{"compound": "MoIr", "space_group": "P4/mmm", "method": "DFT-PBEsol", "entropy at 298.15 K [J/(mol K)]": 66.48}
{"compound": "TiSn3O8 (titanium tin oxide)", "space_group": "#71", "system": "element: Ti", "method": "PBEsol, harmonic, at constant volume", "harmonic heat capacity at 298 K by PBEsol [J/(mol K)]": 226}
{"compound": "Al2PtPdSc2Li2", "space_group": "#115", "method": "DFT-r2SCAN", "energy above hull [meV/atom]": 0.0, "cohesive energy [eV/atom]": 4.33, "states at Fermi level [per eV per atom]": 0.73, "unenhanced Sommerfeld coefficient [mJ/(mol K²)]": 13.76, "density [g/cm³]": 6.01, "formation energy with spin-orbit coupling [eV/atom]": -0.805}
{"compound": "MgPd4Pt3 intermetallic", "space_group": "#12", "method": "DFT-r2SCAN", "energy above hull [meV/atom]": 62, "cohesive energy [eV/atom]": 4.65, "states at Fermi level [per eV per atom]": 1.35, "unenhanced Sommerfeld coefficient [mJ/(mol K²)]": 25.44, "density [g/cm³]": 14.19, "formation energy with spin-orbit coupling [eV/atom]": -0.263}
{"compound": "Mo8Fe intermetallic", "space_group": "#139", "method": "DFT-r2SCAN", "energy above hull [meV/atom]": 71, "cohesive energy [eV/atom]": 5.45, "states at Fermi level [per eV per atom]": 0.51, "unenhanced Sommerfeld coefficient [mJ/(mol K²)]": 10.80, "density [g/cm³]": 9.93}
{"compound": "AlPd3 intermetallic", "space_group": "#221", "method": "PBEsol+DMFT", "electronic heat capacity coefficient γ [mJ/(mol K²)]": 5.860}
{"compound": "LiTh2Ir4Si3 (lithium thorium iridium silicide)", "space_group": "#115", "method": "DFT-r2SCAN", "energy above hull [meV/atom]": 1, "cohesive energy [eV/atom]": 6.65, "states at Fermi level [per eV per atom]": 0.55, "unenhanced Sommerfeld coefficient [mJ/(mol K²)]": 13.0, "density [g/cm³]": 12.76, "formation energy with spin-orbit coupling [eV/atom]": -1.049}
{"compound": "MnPd3Al2", "space_group": "P4/mmm", "method": "DFT-r2SCAN", "energy above hull [meV/atom]": 18, "cohesive energy [eV/atom]": 4.57, "states at Fermi level [per eV per atom]": 0.34, "unenhanced Sommerfeld coefficient [mJ/(mol K²)]": 4.80, "density [g/cm³]": 8.18}